Simulation summary

ZnTe (zinc telluride), +0.5% biaxial strain in the (111) plane
functional: RPBE
energy relative to the unstrained cell: 0.400 meV/atom
mean in-plane stress, positive in tension: 0.407 GPa

α-Zr (P63/mmc), +1% biaxial strain in the (0001) plane
functional: EAM (force field)
energy relative to the unstrained cell: 2.231 meV/atom
mean in-plane stress, positive in tension: 1.538 GPa

anti-CdI2-type tantalum hemicarbide, +2% uniaxial strain along [0001]
functional: MACE-MPA-0 (machine-learned potential)
energy relative to the unstrained cell: 6.882 meV/atom
uniaxial stress, positive in tension: 7.870 GPa

Si$_{3}$CGe$_{2}$ (P3m1), +2.25% biaxial strain in the (0001) plane
functional: DFT-PBEsol
energy relative to the unstrained cell: 9.189 meV/atom
mean in-plane stress, positive in tension: 3.877 GPa

SnPbCs$_{2}$Cl$_{6}$ (P4/mmm), +3.6% shear strain between [110] and [001]
functional: PET-MAD-S 1.6 (machine-learned potential)
energy relative to the unstrained cell: 0.826 meV/atom
shear stress: 0.206 GPa

ceria (CeO$_{2}$) (Fm$\bar{3}$m), +2% biaxial strain in the (001) plane
functional: LAK
energy relative to the unstrained cell: 11.84 meV/atom
mean in-plane stress, positive in tension: 7.373 GPa

GdAlO$_{3}$ (gadolinium aluminate) (R$\bar{3}$c), +3% uniaxial strain along [1-100]
functional: rigid-ion Morse (force field)
remark: doubtful: the cells may differ in a second way, such as a distortion that only some of them made, so their differences needn't come from the stated change
energy relative to the unstrained cell: 2.492 meV/atom
uniaxial stress, positive in tension: 5.883 GPa

rocksalt tantalum carbide (Fm$\bar{3}$m), +1.6% biaxial strain in the (001) plane
functional: MACE-MPA-0 (machine-learned potential)
energy relative to the unstrained cell: 14.01 meV/atom
mean in-plane stress, positive in tension: 12.12 GPa

Ta2NbN3 (R32), +1.2% biaxial strain in the (0001) plane
functional: DFT-r2SCAN
energy relative to the unstrained cell: 7.480 meV/atom
mean in-plane stress, positive in tension: 9.320 GPa

cubic perovskite potassium magnesium hydride, -1.5% uniaxial strain along [111]
functional: PET-MAD-S 1.6 (machine-learned potential)
energy relative to the unstrained cell: 0.915 meV/atom
uniaxial stress, positive in tension: -1.570 GPa

AlSrSiH (P3m1), -2.25% biaxial strain in the (0001) plane, other dimensions held
functional: PBEsol+D3(BJ)
energy relative to the unstrained cell: 12.68 meV/atom
mean in-plane stress, positive in tension: -5.333 GPa

TaTi (Cmmm), +1% biaxial strain in the (010) plane
functional: EAM (force field)
energy relative to the unstrained cell: 2.605 meV/atom
mean in-plane stress, positive in tension: 2.289 GPa

Ni6AuHg (P-6m2), +2.25% biaxial strain in the (11-20) plane, other dimensions held
functional: DFT-PBEsol
remark: doubtful
energy relative to the unstrained cell: 15.07 meV/atom

Bi$_{2}$PbMg (P4/mmm), +1.2% biaxial strain in the (001) plane
functional: DFT-PBEsol
remark: doubtful
energy relative to the unstrained cell: 1.501 meV/atom

AlN (aluminum nitride), +1.5% uniaxial strain along [11-20]
functional: MEAM (force field)
energy relative to the unstrained cell: 1.082 meV/atom
uniaxial stress, positive in tension: 1.781 GPa

cooperite (platinum(II) sulfide), -3% biaxial strain in the (001) plane
functional: DFT-PBEsol
energy relative to the unstrained cell: 16.66 meV/atom
mean in-plane stress, positive in tension: -4.846 GPa